First-principles data

compound; space group; theory; result
Tl2SnS3; C2/m; r2SCAN; "unit cell volume (24 atoms) 678.5 Å³; volume per atom 28.27 Å³"
VHfTa₂N₄; P4mm; r2SCAN; volume of the conventional unit cell (8 atoms) 84.06 Å³
Sc5Bi4Te; I4/m; r2SCAN+rVV10; unit cell volume (20 atoms) 528.8 Å³
AlAg₄₀Sb₇S₃₂; Cm; r2SCANh; "unit-cell volume 3426 Å³; number of formula units Z 2"
Bi₆Se₂Te₇; C2/m; rev-vdW-DF2; "unit cell volume 1010 Å³; number of atoms in the cell 30"
InSc₂N₃; Pmmm; LDA; "unit-cell volume 135.5 Å³; number of formula units Z 2"
K₃Cl₂Br; P6̄m2; PBE; "volume of the unit cell 203.2 Å³; number of atoms in the cell 6"
Pr₃O₄Br; Cmcm; r2SCAN+rVV10; "unit cell volume (32 atoms) 643.8 Å³; volume per atom 20.12 Å³"